Simulation summary

optPBE-vdW run on ScHgIn₂ (space group P4/mmm) finished: conventional cell volume = 91.82 Å³, number of formula units Z = 1
MACE-MPA-0 (machine-learned potential) run on Sc₄IrCoPt₂ (space group R-3m) finished: conventional cell volume (hexagonal axes, 24 atoms) = 405.8 Å³
PBEsol run on Cs₄KCuO₂Te (space group P4/mmm) finished: volume of the conventional unit cell (Z = 1) = 313.9 Å³, volume per atom = 34.88 Å³
GFN1-xTB (tight binding) run on GeSi₇ (space group C2/m) (remark: doubtful) finished: cell volume V = 374.1 Å³, number of formula units Z = 2, volume per atom = 23.38 Å³
EAM (force field) run on NiCu7 (space group Fm-3m) finished: conventional cell volume (32 atoms) = 376.5 Å³
PBE run on Cd2SSe (space group R-3m) finished: cell volume V (hexagonal axes, 12 atoms) = 270.7 Å³
r2SCAN run on TiN (space group P6₃/mmc) finished: unit-cell volume (Z = 4) = 78.68 Å³, volume per atom = 9.836 Å³
r2SCAN run on Ga₄Al₃PAs₆ (space group R3m) finished: cell volume V (hexagonal axes) = 943.2 Å³, number of formula units Z = 3
r2SCAN+SOC run on Zr₂PdSb₃ (space group P-4m2) finished: unit cell volume (6 atoms) = 135.3 Å³
r2SCAN+U run on Mn2O(PO4) (space group P-1) finished: cell volume V = 358.7 Å³, number of atoms in the cell = 32
LDA run on Nb₆AlAu (space group Pm-3) finished: unit cell volume (Z = 1) = 136.5 Å³
SCAN run on CrGa4 (space group Im-3m) finished: volume of the conventional unit cell (Z = 2) = 173.5 Å³
PBEsol run on Mg4Sc4CoNi (space group Cmmm) finished: conventional cell volume = 391.9 Å³, number of formula units Z = 2
PBEsol run on NiRhAl₂ (space group P3m1) finished: conventional cell volume (Z = 1) = 53.91 Å³
r2SCAN run on PdAuF₆ (space group P-1) finished: conventional cell volume = 109.2 Å³, number of formula units Z = 1
PET-MAD-S 1.6 (machine-learned potential) run on RbTlHfF6 (space group P312) finished: unit cell volume = 188.9 Å³, number of formula units Z = 1
r2SCAN run on TaInSe₂ (space group P-6m2) finished: volume of the conventional unit cell = 95.73 Å³, number of formula units Z = 1, volume per atom = 23.93 Å³
r2SCAN run on Cr3Si-type Ti₃Hg finished: conventional cell volume = 138.6 Å³, number of atoms in the cell = 8, volume per atom = 17.33 Å³
LDA run on Pb2TiSnO6 (space group P4mm) (remark: doubtful: it relaxed to a cell whose proportions differ from the given one's by over 8%) finished: unit-cell volume (10 atoms) = 127.1 Å³
r2SCAN run on In₃P₂Sb (space group Imm2) finished: cell volume V = 343.1 Å³, number of atoms in the cell = 12
r2SCAN+U+rVV10 run on Cs3LiCr2Cl9 (space group C2/m) finished: conventional cell volume (Z = 2) = 753.6 Å³, volume per atom = 25.12 Å³
PET-OMat-S (machine-learned potential) run on Zr2N (space group P42/mnm) finished: volume of the unit cell = 96.99 Å³, number of atoms in the cell = 6
r2SCAN+SOC run on Ta₆C₅ (space group C2/m) finished: volume of the unit cell = 262.9 Å³, number of atoms in the cell = 22
WC run on SrBa2PbTe4 (space group P2/m) finished: unit-cell volume (8 atoms) = 304.7 Å³, volume per atom = 38.09 Å³
PBEsol run on TiNb₆Al (space group R-3m) finished: conventional cell volume (hexagonal axes, 24 atoms) = 410.9 Å³, volume per atom = 17.12 Å³
r2SCAN run on Pt₂AuAl (space group P4/mmm) finished: conventional cell volume = 61.10 Å³, number of atoms in the cell = 4
r2SCAN+D4 run on orthorhombic SiS₂ finished: unit cell volume = 295.2 Å³, number of atoms in the cell = 12
SOGGA run on CeCu₃B₂ (space group P6/mmm) finished: cell volume (Z = 1) = 70.62 Å³
optB88-vdW run on PbSiC₂ (space group P-4m2) finished: conventional cell volume = 56.48 Å³, number of formula units Z = 1, volume per atom = 14.12 Å³
r2SCAN+D4 run on wurtzite GaP (space group P6₃mc) finished: cell volume (Z = 2) = 80.06 Å³
PBE run on Ni₃B (space group Pnma) finished: cell volume = 151.4 Å³, number of atoms in the cell = 16, volume per atom = 9.460 Å³
PBE run on CaPbRu2O6 (space group Imm2) finished: unit-cell volume (Z = 2) = 243.6 Å³